DFT results

| formula | space group | case | theory | remark | result |
|---|---|---|---|---|---|
| monoclinic Cd3SeTe2(010) surface | Cc, #9 | 13.5 Å film | r²SCAN | - | surface ionization potential 5.6 eV |
| hexagonal FeScO3 | P6_3/mmc, #194 | - | HSE | - | electronic contribution to the dielectric constant 4.68; refraction index 2.16; optical birefringence 0.027; reflectance R (hν < E_g) 0.135; electronic dipole polarizability 7.42 Å³ per formula unit |
| HfSnO4 | C2/c | - | DD-r2SCANH with spin-orbit coupling | - | computed E_gap 5.8 eV |
| monoclinic Pd2Au2Zn7 | C2/m, #12 | - | r²SCAN | - | ⟨q_Bader⟩(Pd) -0.56 e; ⟨q_Bader⟩(Au) -0.66 e; ⟨q_Bader⟩(Zn) 0.35 e |
| Ni3InAl2 | P4/mmm | - | optB88-vdW | - | atomic volume 13 Å^3/atom |
| rhombohedral Ba2Pd2Au15 | R-3m, #166 | - | r²SCAN | - | average interband contribution to Im(ε) in the 800–2500 nm range 30 |
| alpha-TiNI | Pmmn | I vacancy, in equilibrium with the phases into which the crystal would decompose | r2SCAN+rVV10 with HSE06 band edges | - | ΔH_f (E_F = E_VBM + E_g/2) 0.53 eV |
| orthorhombic Pd3B | Imm2, #44 | - | r²SCAN | - | density of states at the Fermi level 0.30 per eV per atom |
| Cs2AgH3 | C2/c | - | r²SCAN | - | Ag–H nearest-neighbor distance 1.79 angstrom; Cs–H nearest-neighbor distance 3.11 angstrom |
| cubic NaRa2NpO6 | Fm-3m, #225 | - | r²SCAN | - | atomic volume 16 Å^3/atom |
| monoclinic cobalt nickel cyclotetraphosphate (NiCoP4O12) | C2/c, #15 | - | r2SCAN+U shifted to the HSE06 gap | - | photon energy at which the direct absorption coefficient reaches 1 μm⁻¹ 5.98 eV; computed energy difference ΔE (absorption onset minus band gap) 0.93 eV; linear absorption coefficient (direct transitions, 589 nm) 0.00 per μm; theoretical maximum power conversion efficiency of a 0.5 μm thick solar cell from direct absorption 0.0 % |
| monoclinic GeCu2O4 | C2/c, #15 | - | r2SCAN+rVV10 | - | computed widest DOS gap near the Fermi level E_F 0.949 eV; computed energy gap between occupied and unoccupied states 0.949 eV |
| BaMgAu2Sn | I-4m2 | - | r²SCAN | - | K_0 61 GPa |
| hexagonal Li2IrSi3 | P6_3/mmc, #194 | - | r²SCAN | - | volume-specific absorption cross-section σ_abs/V of a small sphere in H₂O (400–700 nm) 8.7 μm²/μm³; volume-specific absorption cross-section σ_abs/V of a small sphere in H₂O (700–1350 nm) 9.1 μm²/μm³ |
| Th3P4-type Th3Sb4 | - | - | r2SCAN+rVV10 | - | elastic stiffness C11 155 GPa; elastic stiffness C12 49.7 GPa; elastic stiffness C44 43.2 GPa |
| monoclinic LaCuSnSe3 | P2_1/m, #11 | n-type conduction | r2SCAN + SOC | The undoped crystal's own electrons and holes change the coefficient by 10 μV/K or more up to 10¹⁸ per cm³ at 900 K, and the second set's often at heavier doping and lower temperature too. Those values hang on the gap, and on giving electrons and holes the same relaxation time. r2SCAN usually makes a gap too narrow | Seebeck coefficient (1e+18 cm⁻³ doping, 300 K) -497 uV/K; Seebeck coefficient (1e+19 cm⁻³ doping, 300 K) -300 uV/K; Seebeck coefficient (1e+20 cm⁻³ doping, 300 K) -123 uV/K; Seebeck coefficient (1e+21 cm⁻³ doping, 300 K) -31 uV/K |
| Ag2MnInS4 | I-4 | - | r2SCAN + SOC | - | magnetocrystalline anisotropy constant -0.10 MJ/m³; net spin magnetization 0.25 T |
| monoclinic Ga3OCl5 | P2_1/c, #14 | - | HSE | - | computed E_gap 5.0 eV |
| amorphous Al58Hf25Si17 oxynitride with 19% N | - | - | r2SCAN with HSE06's shift | a learned potential made the glass | computed Tauc band gap 4.681 eV; refractive index at 633 nm 1.865 |
| Ta2AuZn | Cmm2 | - | r²SCAN | - | density of states at the Fermi level with spin-orbit coupling 0.59 per eV per atom |
| tetragonal Ni4PtCu4 | I4/mmm, #139 | - | r²SCAN | - | density of states at the Fermi level 0.78 per eV per atom |
| V2H | I41/amd | - | GGA-PBEsol | - | atomic volume 9 Å^3/atom |
| tetragonal Ti2PdIn | P4/mmm, #123 | - | r²SCAN | - | density of states at the Fermi level 0.49 per eV per atom |
| rhombohedral Li2CoMnCl6 | R3, #146 | - | HSE | - | computed direct gap E_g^dir 4.08 eV |
| Cs4TlCa3Br12 | Im-3m | - | r2SCAN+rVV10 shifted to the HSE06 gap | - | n_∞ 2.03; electronic contribution to the dielectric constant 4.11; refractive index at 589 nm 1.94; photon energy at which the direct absorption coefficient reaches 1 μm⁻¹ 0.82 eV; computed energy difference ΔE (absorption onset minus band gap) 0.19 eV; photon energy at which the direct absorption coefficient reaches 10 μm⁻¹ 0.82 eV |
| CsMoHP2O9 | P21/c | - | r²SCAN | - | ⟨q_Bader⟩(Cs) 0.94 e; ⟨q_Bader⟩(Mo) 2.84 e; ⟨q_Bader⟩(H) 0.68 e; ⟨q_Bader⟩(P) 3.88 e; ⟨q_Bader⟩(O) -1.36 e |
| YPd2Zn4 | P42/mnm | - | r²SCAN | - | ε_2 at 0.5 eV excluding the intraband (Drude) term 88; ε_2 at 0.75 eV excluding the intraband (Drude) term 47; ε_2 at 1 eV excluding the intraband (Drude) term 34; ε_2 at 1.25 eV excluding the intraband (Drude) term 25; ε_2 at 1.5 eV excluding the intraband (Drude) term 21; ε_2 at 2 eV excluding the intraband (Drude) term 15 |
| C2/m Ga2O3(100) on P31c Si3N4(10-10) | - | - | r2SCAN+rVV10 | - | interface separation energy 1.69 J m-2; shortest distance across the interface 1.64 angstrom; interfacial dipole energy 0.198 eV |
| beta-tin(II) sulfide | - | S 2p3/2 XPS peak | HSE | - | binding energy with respect to the top of the valence band 160.96 eV |
| tetragonal zinc indium telluride (ZnIn2Te4) | I-4, #82 | at 300 K | r2SCAN+rVV10 | - | lattice thermal conductivity along the a axis within a single 100 nm grain 2.2 W/mK; intragranular κ_lat along the b axis (grain size 100 nm) 2.2 W/mK; intragranular κ_lat along the c axis (grain size 100 nm) 1.9 W/mK |
| tetragonal HfTiNbRh | P4mm, #99 | - | r²SCAN | - | bare conduction-electron plasma energy E_p 4.78 eV; lowest principal unscreened plasma frequency 3.28 eV; lowest plasmon energy 12.98 eV; −Re(ε)/Im(ε) at a wavelength of 633 nm 0.35; solar absorptance at zero transmittance 36 %; luminous transmittance of a 10 nm thick film 26 % |
| Sn4SiS6 | Cc | - | r2SCAN+rVV10 | - | Sn 5s orbital occupancy per atom 1.8; occupied Sn 5s band center relative to the valence band maximum -5.46 eV; Sn 5p orbital occupancy per atom 1.7; Si 3p orbital occupancy per atom 2.2; S 3p orbital occupancy per atom 4.6; occupied S 3p band center relative to the valence band maximum -3.10 eV |